formula, symmetry, theory, DOS effective mass m_d* of the conduction band [m_e], N_C (300 K) [per cm³], gap to the next-higher conduction band [eV], hole effective mass m_p* [m_e], density of states effective mass of holes [m_e], VB effective density of states at 300 K [per cm³]
Ba4Te3F2, No. 12, r2SCAN+rVV10, 0.57, 1.1e+19, 0.91, 0.92, 2.5, 1e+20